Computed values

La2ZnGe3 in Pmm2 / DFT-r2SCAN / ħω_p (intraband, unscreened): 3.25 eV / minimum unscreened ħω_p over polarizations: 2.49 eV / lowest plasmon excitation energy: 13.52 eV / −ε′/ε″ (633 nm): 0.00 / αs (opaque sample): 44 % / T_vis of a 10 nm film: 29 %
Ca2Ag4GaAl3 in P-4m2 / DFT-r2SCAN / ħω_p (intraband, unscreened): 5.85 eV / minimum unscreened ħω_p over polarizations: 4.48 eV / lowest plasmon excitation energy: 11.12 eV / −ε′/ε″ (633 nm): 1.4 / αs (opaque sample): 23 % / T_vis of a 10 nm film: 36 %
Ba2Au2Al in C2/m / DFT-r2SCAN / ħω_p (intraband, unscreened): 2.54 eV / minimum unscreened ħω_p over polarizations: 1.62 eV / lowest plasmon excitation energy: 8.06 eV / −ε′/ε″ (633 nm): 0.39 / αs (opaque sample): 43 % / T_vis of a 10 nm film: 37 %
Zr3Ir2PdZn2Al in Amm2 / DFT-r2SCAN / ħω_p (intraband, unscreened): 3.55 eV / minimum unscreened ħω_p over polarizations: 2.95 eV / lowest plasmon excitation energy: 15.15 eV / αs (opaque sample): 42 % / T_vis of a 10 nm film: 19 % / width of the hyperbolic frequency range: 0.00 eV
FeNiPt6 in P4/mmm / DFT-r2SCAN / ħω_p (intraband, unscreened): 5.76 eV / −ε′/ε″ (633 nm): 0.43 / αs (opaque sample): 27 % / T_vis of a 10 nm film: 13 % / width of the hyperbolic frequency range: 0.00 eV / absorptive part ε2 of the interband dielectric function averaged from 800 to 2500 nm: 65
Sc3Rh2Ag in P4/mmm / DFT-r2SCAN / ħω_p (intraband, unscreened): 4.79 eV / minimum unscreened ħω_p over polarizations: 4.55 eV / lowest plasmon excitation energy: 11.31 eV / −ε′/ε″ (633 nm): 0.55 / αs (opaque sample): 42 % / T_vis of a 10 nm film: 49 %
LaAuGa4 in P21/m / DFT-r2SCAN / ħω_p (intraband, unscreened): 4.48 eV / minimum unscreened ħω_p over polarizations: 4.17 eV / lowest plasmon excitation energy: 13.19 eV / −ε′/ε″ (633 nm): 0.39 / αs (opaque sample): 31 % / T_vis of a 10 nm film: 18 %
Ta4Cu2N in Fd-3m / DFT-r2SCAN / ħω_p (intraband, unscreened): 2.59 eV / lowest plasmon excitation energy: 20.60 eV / αs (opaque sample): 44 % / T_vis of a 10 nm film: 22 % / absorptive part ε2 of the interband dielectric function averaged from 800 to 2500 nm: 37